First-principles data

[r2SCAN meta-GGA] ScAg8Al4 [I4/mmm]: mean Bader charge on scandium atoms = 1.62 e, mean Bader charge on silver atoms = -0.73 e, mean Bader charge on aluminum atoms = 1.06 e
[r2SCAN meta-GGA] La2O2(O2) [Amm2]: max. longitudinal piezo coefficient e = 0.87 C/m2, maximum longitudinal piezoelectric strain constant = 8.0 pC/N, largest shear piezoelectric modulus d = 17.8 pC/N, unsigned hydrostatic piezo coefficient dh = 5.8 pC/N, effective g33 along the optimum direction = 51.5 mV m/N, maximum k_t² = 3.4 %
[r2SCAN meta-GGA] La2YbPdPt2Sn3 [Amm2]: electronic DOS at the Fermi energy = 0.69 per eV per atom
[r2SCAN meta-GGA] MgH4C4O6 [I222]: number of 1s electrons per hydrogen atom in filled states = 0.5, centre of gravity of the occupied H 1s states with respect to the top of the valence band = -5.93 eV, number of 2p electrons per carbon atom in filled states = 2.2, centre of gravity of the occupied C 2p states with respect to the top of the valence band = -5.73 eV, number of 2p electrons per oxygen atom in filled states = 4.8, centre of gravity of the occupied O 2p states with respect to the top of the valence band = -3.46 eV
[r2SCAN with spin–orbit coupling] TlV5Se8 [Cm]: spin magnetization = 0.39 T
[r2SCAN meta-GGA] Na9Sn4 [P6_3/mmc]: closest Sn–Sn contact distance = 2.81 Å, first-neighbor distance r(Na–Sn) = 3.14 Å, closest Na–Na contact distance = 3.19 Å
[r2SCAN+rVV10] La5Y3Se8 [R-3m]: Drude plasma frequency = 5.02 eV, vF,rms = 6.70 ×10⁵ m/s, interconnect figure of merit ρλ = 14.1 ×10⁻¹⁶ Ω m², minimum unscreened plasma frequency = 4.96 eV, maximum plasma frequency = 5.13 eV, ρλ along the most favorable axis = 13.3 ×10⁻¹⁶ Ω m²
[HSE06 hybrid DFT] amorphous Si28.2Y5.8Al4.6O39.9N21.5 (remark: a learned potential made the glass): calculated band gap (tail states included) = 4.550 eV